- Fe$_{2}$O(SO$_{4}$)$_{2}$ (No. 12): r²SCAN+U magnetic moment 0.00 μB per atom
- europium diiodide (No. 14): r²SCAN+rVV10 magnetic moment 2.33 μB per atom
- SO2F2 (P41212): r²SCAN+rVV10 V/N 14.2 Å³/atom
- MnIrB (No. 38): a learned potential, on a structure that the potential relaxed and DFT didn't MLIP-relaxed volume (no DFT relaxation) 11.28 Å³/atom, formation energy from a machine-learning potential on its own relaxed structure without DFT relaxation -0.257 eV per atom, ΔE$_{MLIP}$ vs. competing phases (MLIP-relaxed, not DFT-relaxed) 94 meV/atom
- NbH$_{2}$/4H-SiC(0001) interface: r2SCAN meta-GGA interfacial energy per unit area (γ$_{int}$) 1.37 J m-2
- AlSnN (P3m1): r²SCAN+rVV10 heat of formation -1.06 eV per atom
- Hf$_{4}$ZnC$_{3}$ (No. 194): r2SCAN meta-GGA bare conduction-electron plasma energy E$_{p}$ 3.41 eV, smallest eigenvalue of the unscreened plasma frequency tensor 1.81 eV, lowest-energy plasmon 17.66 eV, quasi-static Q$_{LSPR}$ (−ε$_{1}$/ε$_{2}$) at 633 nm 0.10, α$_{s}$ (opaque sample) 48 %, luminous transmittance T$_{lum}$ for a 10 nm thin film 43 %
- CuPd(110) on AlN(11−20) (wurtzite structure): r²SCAN+rVV10 with HSE06 band edges Schottky barrier height for electrons 3.31 eV
- alpha-zinc molybdenum oxide: B3LYP heat of formation -2.03 eV per atom; vs experiment: formation enthalpy -1139.7 kJ/mol
- LaNi$_{2}$Ga$_{2}$ (No. 139): DFT (PBEsol) lowest q = 0 optical phonon frequency ν$_{opt}$ (minus sign if imaginary) 49.23 cm^-1
- BaSn$_{2}$O$_{3}$ (No. 5): r2SCAN meta-GGA stiffness matrix element C$_{11}$ 65.1 GPa, stiffness matrix element C$_{12}$ 24.9 GPa, stiffness matrix element C$_{13}$ 36.2 GPa, stiffness matrix element C$_{22}$ 58.3 GPa, stiffness matrix element C$_{23}$ 20.0 GPa, stiffness matrix element C$_{33}$ 87.1 GPa
- 1L-MoSe$_{2}$/1L-WSe$_{2}$: HSE06 with r²SCAN's spin-orbit shift theoretical bandgap of WSe$_{2}$ 1.72 eV, theoretical bandgap of MoSe$_{2}$ 1.79 eV
- orthorhombic Mn2B (Fddd), (133) surface: r2SCAN meta-GGA γ$_{surf}$ 2.54 J m-2
- C$_{4}$H$_{9}$NO$_{4}$Se (No. 7), at 4.5 GPa: B3PW91 theoretical E$_{g}$^dir 5.226 eV
- Fr$_{2}$PI$_{5}$ (No. 107): r2SCAN meta-GGA V/N 50.3 Å³/atom
- CaCoTeO6 (C2): r²SCAN+U valence-band effective DOS at 300 K 1.5e+20 cm^-3, valence-band separation E$_{v1}$ − E$_{v2}$ within the VBM spin channel 0.24 eV, energy offset to the valence-band maximum of the other spin channel 0.16 eV
- CuPt$_{2}$RhO$_{6}$ (No. 65): r²SCAN+U real relative permittivity (n² − k²) at 633 nm 8.9, ε″(633 nm) 6.5
- fcc copper: r2SCAN meta-GGA K$_{0}$ 163 GPa; vs experiment: bulk modulus 138 GPa (293 K, 99.9% purity)
- Cs$_{2}$TlAg$_{3}$Cl$_{6}$ (No. 123): r²SCAN+rVV10 m$_{h}$ (∥ ab) 0.47 mₑ
- BaFeSO$_{6}$ (No. 149): HSE06 hybrid DFT theoretical band gap 3.04 eV
- Hf$_{8}$C$_{4}$N$_{3}$(001) slab (No. 12): r2SCAN meta-GGA γ$_{surf}$ 1.86 J m-2
- Na$_{3}$AgO$_{2}$ (No. 72), substitutional C on the O site, in the growth that favours it most: r²SCAN with HSE06 band edges formation energy with the Fermi level at midgap 9.06 eV
- SrCu$_{3}$Cr$_{4}$O$_{12}$ (No. 204): HSE06 hybrid DFT magnitude of the largest Cr magnetic moment within atomic spheres 2.27 μB, magnitude of the largest O magnetic moment within atomic spheres 0.11 μB
- Rb2PtRh2S4 (Fmmm): r2SCAN meta-GGA magnetic moment 0.00 μB per atom